| Crystal | Space group | System | Theory | Remark | Result |
|---|---|---|---|---|---|
| B3N2As | P3m1, #156 | at 2 GPa | WC | - | near-Fermi-level density of states (DOS, window half-width ≈ 0.2 eV) 0.083 states/eV per atom |
| GaB4P5 | R3m, #160 | biaxially strained by -1.5% in the (0001) plane | AM05 | - | near-Fermi-level density of states (DOS, window half-width ≈ 0.2 eV) 0.103 states/eV per atom |
| UNi4Al | F-43m | +3% biaxial strain in the (001) plane | r2SCAN+rVV10 | doubtful: the average over energy may be far from the value at the Fermi level itself, and can even change the other way | near-Fermi-level density of states (DOS, window half-width ≈ 0.2 eV) 1.197 states/eV per atom |
| Nb8Mo | I4/mmm, #139 | (110) surface plane, d_slab = 13.8 Å | r²SCAN | - | near-Fermi-level density of states (DOS, window half-width ≈ 0.2 eV) 1.250 states/eV per atom |
| Ti2AuZn | I4/mmm, #139 | at the lattice parameters of Ti2PdZn | HSE | - | near-Fermi-level density of states (DOS, window half-width ≈ 0.2 eV) 0.822 states/eV per atom; average Fermi velocity 4.627 10⁵ m/s |
| TiTa4 | Fmmm, #69 | - | r²SCAN | - | near-Fermi-level density of states (DOS, window half-width ≈ 0.2 eV) 1.426 states/eV per atom |
| Ti2Ni2In | P4/mbm, #127 | - | LAK | - | near-Fermi-level density of states (DOS, window half-width ≈ 0.2 eV) 0.514 states/eV per atom |
| CaPt2ZnSi | P4/nmm, #129 | - | HSE | - | near-Fermi-level density of states (DOS, window half-width ≈ 0.2 eV) 0.334 states/eV per atom; elastic stiffness coefficient c11 136.4 GPa; elastic stiffness coefficient c12 57.07 GPa; elastic stiffness coefficient c13 119.9 GPa; elastic stiffness coefficient c33 170.6 GPa; elastic stiffness coefficient c44 45.06 GPa |
| Sr2TaO4 | I4/mmm | at 2 GPa | HSE12 | - | near-Fermi-level density of states (DOS, window half-width ≈ 0.2 eV) 0.220 states/eV per atom |
| fcc platinum | - | (311) surface plane, d_slab = 3.5 Å | BEEF-vdW | - | near-Fermi-level density of states (DOS, window half-width ≈ 0.2 eV) 2.041 states/eV per atom |
| LuZrPSe | R3m | on the lattice of ScZrPSe | HSE | - | near-Fermi-level density of states (DOS, window half-width ≈ 0.2 eV) 0.197 states/eV per atom; average Fermi velocity 4.265 10⁵ m/s |
| SmIr2Sn2 | I4/mmm, #139 | - | GGA-PBEsol | - | near-Fermi-level density of states (DOS, window half-width ≈ 0.2 eV) 2.099 states/eV per atom; degree of spin polarisation around EF 82.43 %; maximum site-projected spin moment 5.681 μ_B |
| Cd3HgS2Se2 | R-3m, #166 | - | N12 | - | near-Fermi-level density of states (DOS, window half-width ≈ 0.2 eV) 0.266 states/eV per atom |
| LaSbAs | P-6m2 | - | HSE | - | near-Fermi-level density of states (DOS, window half-width ≈ 0.2 eV) 0.459 states/eV per atom |
| Y2CuSn | P4/mmm | on the lattice of Y2AgSn | revTPSS | - | near-Fermi-level density of states (DOS, window half-width ≈ 0.2 eV) 0.919 states/eV per atom; average Fermi velocity 2.840 10⁵ m/s |
| Ag3Cu2 | P4/nmm, #129 | - | r2SCAN+D3(BJ)-ATM | - | near-Fermi-level density of states (DOS, window half-width ≈ 0.2 eV) 0.267 states/eV per atom |
| YPdAg4 | F-43m, #216 | - | BLYP | - | near-Fermi-level density of states (DOS, window half-width ≈ 0.2 eV) 0.678 states/eV per atom |
| Hf3MoC2Si2 | P3m1, #156 | - | HSE | - | near-Fermi-level density of states (DOS, window half-width ≈ 0.2 eV) 0.261 states/eV per atom |
| Sn6PbSi3 | R3m, #160 | - | GGA-PBEsol | - | near-Fermi-level density of states (DOS, window half-width ≈ 0.2 eV) 0.181 states/eV per atom |
| Pd2Pb | P63/mmc, #194 | biaxially strained by +2% in the (0001) plane | MS-B86bl | doubtful: the average over energy may be far from the value at the Fermi level itself, and can even change the other way | near-Fermi-level density of states (DOS, window half-width ≈ 0.2 eV) 0.497 states/eV per atom |
| HfSeH2 | Pmn21, #31 | uniaxial [100] strain of +1% | GGA-PBEsol | - | near-Fermi-level density of states (DOS, window half-width ≈ 0.2 eV) 0.009 states/eV per atom; elastic strain energy 0.779 meV/atom; uniaxial tensile stress (negative in compression) 2.131 GPa |
| Nb2TaSiGe5 | C2, #5 | (001)-plane biaxial strain: +2.4%, cell clamped out of plane | HSE03+SOC | - | near-Fermi-level density of states (DOS, window half-width ≈ 0.2 eV) 0.337 states/eV per atom |
| Hf2W2CN2 | Imm2, #44 | - | r2SCAN+SOC | - | near-Fermi-level density of states (DOS, window half-width ≈ 0.2 eV) 0.436 states/eV per atom |
| ZrNi5B2 | Immm, #71 | - | EV93 | - | near-Fermi-level density of states (DOS, window half-width ≈ 0.2 eV) 0.437 states/eV per atom |